Simulation summary

10H-SiC [P3m1] was studied in AM05, where its volume of the conventional unit cell equals 206.4 Å³ and its number of formula units Z equals 10.